DFT results

CuAs2 in P21/c, No. 14 (temperature: 300) was studied in derived from AMSET without the carriers' screening of phonons (r2SCAN's bands fitted to HSE06's, with spin-orbit coupling), and from the phonons' Boltzmann equation (r2SCAN), where its maximum n-type thermoelectric figure of merit at 600 K (κ_L scaled from 300 K) equals 2.71.